Computed values

Crystal, Symmetry, Method, Mean free path of electrons at 300 K in r2SCAN [nm]
Zr3TaC3N, "R3m, rhombohedral", "phonons alone in r2SCAN, at 300 K", 6.2